Computed values

[r2SCAN+rVV10] film of Mn5Si3-type Ti5Si3(10-10) on α-Bi2Ti4O11(100): closest atomic contact across the interface = 1.89 Å, potential step due to the interface dipole = -0.25 eV
[r2SCAN+rVV10] film of rhombohedral Bi(01-12) on cubic MgSe2(100): closest atomic contact across the interface = 3.19 Å, potential step due to the interface dipole = -0.26 eV
[r2SCAN+rVV10] film of trigonal SiO2(10-10) on tetragonal Ca3BN3(110): closest atomic contact across the interface = 1.51 Å
[r2SCAN+rVV10] film of hexagonal Ru(0001) on tetragonal BaWO4(101): closest atomic contact across the interface = 2.28 Å, potential step due to the interface dipole = 3.07 eV
[r2SCAN+rVV10] I-42d SiO2(110) on Cmcm NaAlF4(010): closest atomic contact across the interface = 1.60 Å
[r2SCAN+rVV10] film of trigonal SiO2(10-10) on orthorhombic LiB3O5(100): closest atomic contact across the interface = 1.40 Å
[r2SCAN+rVV10] film of cubic Sc3InN(100) on tetragonal LaOCl(001): closest atomic contact across the interface = 2.68 Å, potential step due to the interface dipole = 0.38 eV
[r2SCAN+rVV10] film of hexagonal AuSn(0001) on monoclinic MoO2(10-1): closest atomic contact across the interface = 2.11 Å
[r2SCAN+rVV10] film of hexagonal Nb2AlC(10-10) on tetragonal NbO2(100): closest atomic contact across the interface = 1.93 Å, potential step due to the interface dipole = 0.44 eV
[r2SCAN+rVV10] P6/mmm NbB2(11-20) on Fm-3m RbBr(100): closest atomic contact across the interface = 2.87 Å, potential step due to the interface dipole = 1.98 eV
[r2SCAN+rVV10] film of 3C-Ag(110) on tetragonal CdAs2(110): closest atomic contact across the interface = 2.64 Å, potential step due to the interface dipole = 0.44 eV
[r2SCAN+rVV10] film of tetragonal Ni3P(110) on cubic SiGe(110): closest atomic contact across the interface = 2.22 Å, potential step due to the interface dipole = -0.03 eV
[r2SCAN+rVV10] film of C11b TaNi2(110) on rhombohedral Bi2Te3(0001): closest atomic contact across the interface = 2.59 Å
[r2SCAN+rVV10] film of trigonal Sb2Te(0001) on orthorhombic BaZnF4(110): closest atomic contact across the interface = 2.86 Å, potential step due to the interface dipole = -0.36 eV
[r2SCAN+rVV10] film of cubic CaS(100) on cubic ZnAl2O4(100): closest atomic contact across the interface = 2.16 Å, potential step due to the interface dipole = -1.78 eV
[r2SCAN+rVV10] Fm-3m NiSi2(111) on Pnnm RuSb2(010): closest atomic contact across the interface = 2.50 Å, potential step due to the interface dipole = 0.02 eV